{"compound": "GaNiLa2O6", "space_group": "P2_1/c", "method": "r2SCAN+U", "nickel site moment [μB]": 1.06}
{"compound": "AgTbSe2", "space_group": "I4_1md", "method": "r2SCAN+SOC", "remark": "The undoped crystal's own electrons and holes change the coefficient by 10 μV/K or more up to 10¹⁸ per cm³ at 900 K, and the second set's often at heavier doping and lower temperature too. Those values hang on the gap, and on giving electrons and holes the same relaxation time. r2SCAN usually makes a gap too narrow. In the DFT code and without spin-orbit coupling, HSE06 gives these bands a gap of 1.43 eV", "undoped electrical conductivity over relaxation time at 600 K [×10¹⁸ per Ω m s]": 0.00049, "undoped electrical conductivity over relaxation time at 900 K [×10¹⁸ per Ω m s]": 0.019}
{"compound": "Al3FeHf3Ge2", "space_group": "P-62m", "method": "r²SCAN", "average volume per atom [Å³/atom]": 16.5}
{"compound": "Bi2O(SO4)2", "space_group": "P-1", "system": "electrons", "method": "HSE", "S at carrier concentration 1e+18 cm⁻³ and T = 300 K [μV K⁻¹]": -598, "S at carrier concentration 1e+19 cm⁻³ and T = 300 K [μV K⁻¹]": -400, "S at carrier concentration 1e+20 cm⁻³ and T = 300 K [μV K⁻¹]": -200, "S at carrier concentration 1e+21 cm⁻³ and T = 300 K [μV K⁻¹]": -7}
{"compound": "orthorhombic Zn2SnO4(101) [spinel (111)] deposited on trigonal Hf2N2S(0001)", "method": "r2SCAN+rVV10", "W_sep [J/m2]": 1.60, "minimum atom–atom distance between film and substrate [angstrom]": 1.87, "interface dipole (ID) [eV]": -1.79}
{"compound": "In3AgTe4", "space_group": "P-4m2", "method": "r2SCAN+rVV10", "average volume per atom [Å³/atom]": 37.3}
{"compound": "C6H14Cl2N2O2Pt", "space_group": "Pc", "method": "r2SCAN+rVV10", "energy above the hull (EAH) [meV/atom]": 320, "cohesive energy (E_coh) [eV atom⁻¹]": 4.07, "mass per unit volume [g/cm3]": 2.56, "formation energy per atom including spin-orbit coupling [eV atom⁻¹]": -0.252}
{"compound": "non-crystalline W51Ti49", "method": "r²SCAN", "remark": "a learned potential made the glass; some cells are partly ordered; not converged", "absolute Seebeck coefficient at room temperature [μV K⁻¹]": 2.4}
{"compound": "Nb2Se", "space_group": "P4/nmm", "method": "isotropic Eliashberg theory in r2SCAN", "T_c (isotropic Migdal–Eliashberg) [K]": 6.6}
{"compound": "Ga5Cu3Sr2", "space_group": "Ibam", "method": "r²SCAN", "interband part of Im ε(ω) at a photon energy of 0.5 eV": 84, "interband part of Im ε(ω) at a photon energy of 0.75 eV": 34, "interband part of Im ε(ω) at a photon energy of 1 eV": 32, "interband part of Im ε(ω) at a photon energy of 1.25 eV": 26, "interband part of Im ε(ω) at a photon energy of 1.5 eV": 22, "interband part of Im ε(ω) at a photon energy of 2 eV": 16}
{"compound": "SrMg2Bi2", "space_group": "P-3m1", "method": "r2SCAN+SOC", "remark": "The undoped crystal's own electrons and holes change the coefficient by 10 μV/K or more up to 10¹⁸ per cm³ at 600 K and up to 10¹⁹ at 900 K, and the second set's often at heavier doping and lower temperature too. Those values hang on the gap, and on giving electrons and holes the same relaxation time. r2SCAN usually makes a gap too narrow. HSE06 gives these bands a gap of 0.50 eV", "thermopower S (undoped, a direction, 300 K) [μV K⁻¹]": -291, "thermopower S (undoped, a direction, 600 K) [μV K⁻¹]": -206, "thermopower S (undoped, a direction, 900 K) [μV K⁻¹]": -173, "thermoelectric power of the undoped crystal parallel to the c axis at room temperature [μV K⁻¹]": 518, "thermoelectric power of the undoped crystal parallel to the c axis at 600 K [μV K⁻¹]": 331, "thermoelectric power of the undoped crystal parallel to the c axis at 900 K [μV K⁻¹]": 235}
{"compound": "orthorhombic FeP2(010) deposited on orthorhombic Si2N2O(110)", "method": "r2SCAN+rVV10", "W_sep [J/m2]": 2.19, "minimum atom–atom distance between film and substrate [angstrom]": 1.67, "interface dipole (ID) [eV]": 0.00}
{"compound": "C12H8Cl6O2", "space_group": "P-1", "method": "r2SCAN+rVV10", "conduction-band effective mass at 3° to the b direction [mₑ]": 4.7, "electron effective mass at 5° from the normal to the bc plane [mₑ]": 24}
{"compound": "KIn5Br6", "space_group": "C2/m", "method": "r2SCAN+rVV10", "number of 3p electrons per potassium atom in filled states": 6.0, "normalized first moment of the occupied K 3p projected density of states about the VBM [eV]": -13.53, "number of 5s electrons per indium atom in filled states": 1.9, "normalized first moment of the occupied In 5s projected density of states about the VBM [eV]": -2.95, "number of 5p electrons per indium atom in filled states": 0.8, "number of 4p electrons per bromine atom in filled states": 5.4}
{"compound": "VAu5O4", "space_group": "P-1", "method": "r2SCAN+U", "mass per unit volume [g/cm3]": 11.52, "energy above the lowest-energy combination of other phases [meV/atom]": 47}
{"compound": "HfPSe", "space_group": "Immm", "method": "r²SCAN", "wavenumber of the lowest-lying optical phonon at the Brillouin zone centre (negative if imaginary) [cm^-1]": 89.25}